Simulation summary

r2SCAN predicts that Cd₂Si₂AsP₃ (C2) has a total spin moment of 0.00 μB/formula unit.
r2SCAN gives Zr₃Sr₄O₁₀ (Pbca) a total spin moment of 0.00 μB/formula unit.
r2SCAN gives SnMgY₂O₆ (P2₁/c) a total spin moment of 0.00 μB/formula unit.
WC gives cubic double perovskite Pb₂CoTeO₆ (remark: not the ground state) a total spin moment of 3.00 μB/formula unit.
r2SCAN gives ZnLa₄O₄TeSe₂ (I4̄m2) a total spin moment of 0.00 μB/formula unit.
r2SCAN+D4 gives Ac₃Te₂I₅ (P2₁/m) a total spin moment of 0.00 μB/formula unit.
LDA+SOC gives AuRu₂Ca₃ (P4/mmm) (remark: doubtful; another spin order may be lower) a total spin moment of 1.85 μB/formula unit.
PBEsol gives GaFeNi₂N (P4/mmm) a total spin moment of 1.92 μB/formula unit.
r2SCAN predicts that Sr3Cu4As4 (P-3m1) has a total spin moment of 0.00 μB/formula unit.
r2SCAN gives SnCd₂SiP₄ (I4̄) a total spin moment of 0.00 μB/formula unit.
r2SCAN predicts that CrLaSe₃ (Pnma) has a total spin moment of 0.00 μB/formula unit.
r2SCAN predicts that Ru₄Tl₃O₁₄ (C2) (remark: the magnetic order is undecided) has a total spin moment of 0.00 μB/formula unit.